When Cl2 Hg2 O2 Sr1 (space group P21/c) (calculated at 300 K) is calculated with DFT (r2SCAN), the intragrain lattice thermal conductivity along a for a grain size of 100 nm is 0.91 W/(m·K), the lattice contribution to the thermal conductivity along b within one grain of size 100 nm is 0.88 W/(m·K) and the intragranular κ_lat along the c axis (grain size 100 nm) is 0.81 W/(m·K).

We ran r²SCAN+U+rVV10 on Au1 Co1 F6 (space group P-1) (calculated at 300 K) and found that its intragrain lattice thermal conductivity along a for a grain size of 100 nm is 3.0 W/(m·K), its lattice contribution to the thermal conductivity along b within one grain of size 100 nm is 1.8 W/(m·K) and its intragranular κ_lat along the c axis (grain size 100 nm) is 3.5 W/(m·K).

When B2 Mn1 O6 Ti1 (space group R-3) (calculated at 300 K) is calculated with r²SCAN+U, the intragrain lattice thermal conductivity along a for a grain size of 100 nm is 7.6 W/(m·K), the lattice contribution to the thermal conductivity along b within one grain of size 100 nm is 7.6 W/(m·K) and the intragranular κ_lat along the c axis (grain size 100 nm) is 4.5 W/(m·K).

When Gd1 Rb1 S2 (space group R-3m) (calculated at 300 K) is calculated with r²SCAN+rVV10, the intragrain lattice thermal conductivity along a for a grain size of 100 nm is 3.8 W/(m·K), the lattice contribution to the thermal conductivity along b within one grain of size 100 nm is 3.8 W/(m·K) and the intragranular κ_lat along the c axis (grain size 100 nm) is 1.9 W/(m·K).

When Ba8 Sb6 Sr1 (space group R-3) (calculated at 300 K) is calculated with r²SCAN+rVV10, the intragrain lattice thermal conductivity along a for a grain size of 100 nm is 0.73 W/(m·K), the lattice contribution to the thermal conductivity along b within one grain of size 100 nm is 0.73 W/(m·K) and the intragranular κ_lat along the c axis (grain size 100 nm) is 0.70 W/(m·K).

We ran r²SCAN+rVV10 on Bi2 S3 Sb2 (space group R-3m) (calculated at 300 K) and found that its intragrain lattice thermal conductivity along a for a grain size of 100 nm is 2.7 W/(m·K), its lattice contribution to the thermal conductivity along b within one grain of size 100 nm is 2.7 W/(m·K) and its intragranular κ_lat along the c axis (grain size 100 nm) is 0.33 W/(m·K).

When Al2 Cs2 O7 Sb2 (space group P-3m1) (calculated at 300 K) is calculated with DFT (r2SCAN), the intragrain lattice thermal conductivity along a for a grain size of 100 nm is 2.5 W/(m·K), the lattice contribution to the thermal conductivity along b within one grain of size 100 nm is 2.5 W/(m·K) and the intragranular κ_lat along the c axis (grain size 100 nm) is 0.86 W/(m·K).

We ran r²SCAN+rVV10 on Bi1 Cl1 Se1 (space group Pnma) (calculated at 300 K) and found that its intragrain lattice thermal conductivity along a for a grain size of 100 nm is 0.68 W/(m·K), its lattice contribution to the thermal conductivity along b within one grain of size 100 nm is 2.0 W/(m·K) and its intragranular κ_lat along the c axis (grain size 100 nm) is 0.49 W/(m·K).